Computed values

[PBEsol+DMFT] Ni5V (F-43m, No. 216): electronic heat capacity coefficient γ = 18.306 mJ/(mol K²)
[PBEsol+DMFT] NiAgHf2 (Amm2, No. 38): electronic heat capacity coefficient γ = 12.644 mJ/(mol K²)
[PBEsol+DMFT] Co3Y2Ge (R-3m, No. 166): electronic heat capacity coefficient γ = 21.012 mJ/(mol K²)
[PBEsol+DMFT] RhScMg (I4mm, No. 107): electronic heat capacity coefficient γ = 2.361 mJ/(mol K²)